DFT results

formula  symmetry  method  energy of the lowest competing structure from a structure search relative to this crystal (both relaxed with an MLIP only) [meV atom⁻¹]
BePt2  #63  a learned potential  -90